First-principles data

| crystal | symmetry | method | remark | result |
|---|---|---|---|---|
| KAgTe | P6$_{3}$/mmc, no. 194 | r2SCAN | - | conventional cell volume (6 atoms) 190.8 Å³; volume per atom 31.80 Å³ |
| TaNbN | P4/nmm, no. 129 | PBEsol | - | conventional cell volume (Z = 2) 77.06 Å³ |
| RbCuCoTe2 | I-4m2 | PBEsol | - | conventional cell volume (Z = 2) 250.1 Å³; volume per atom 25.01 Å³ |
| ScCoMnGe$_{2}$ | F222, no. 22 | HSE06 | doubtful | conventional cell volume (Z = 4) 329.0 Å³ |